Calculated properties

1. indium tantalum bromide In2TaBr6 (space group P-1): r²SCAN+rVV10 magnetic moment per formula unit 0.00 μB
2. CuAuH2S2 (space group Cmme): r²SCAN+D4 magnetic moment per formula unit 0.00 μB
3. chromium niobium oxide CrNbO4 (space group I41md): PBEsol (remark: other calculations of this phase find no net moment) magnetic moment per formula unit 3.0 μB
4. monoclinic Fe4Al13: optB88-vdW magnetic moment per formula unit 0.00 μB
5. CdSiP2 (space group I-42d): r²SCAN+rVV10 magnetic moment per formula unit 0.00 μB
6. La3YSc4O12 (space group Pm): r2SCAN magnetic moment per formula unit 0.00 μB
7. Be2NH (space group R-3m): r2SCAN magnetic moment per formula unit 0.00 μB
8. strontium hafnium titanium oxide Sr4HfTi3O12 (space group Cmmm): r²SCAN+rVV10 magnetic moment per formula unit 0.00 μB
9. HfCu2Al5 intermetallic (space group I4/mmm): r2SCAN magnetic moment per formula unit 0.00 μB
10. BaB2C5 (space group C2): r²SCAN+rVV10 magnetic moment per formula unit 0.00 μB
11. NaLiGeO3 (space group Pc): r2SCAN magnetic moment per formula unit 0.00 μB
12. CdI2-type VI2: BEEF-vdW (remark: other calculations of this phase find no net moment) magnetic moment per formula unit 3.0 μB